DFT results

| Crystal | Space group | Theory | Mean Bader basin volume (C) [Å³] | Mean Bader basin volume (H) [Å³] | Mean Bader basin volume (O) [Å³] | Mean Bader basin volume (N) [Å³] |
|---|---|---|---|---|---|---|
| C14H14N4O6 | P-1 | r²SCAN+rVV10 | 8.8 | 5.9 | 15.1 | 10.8 |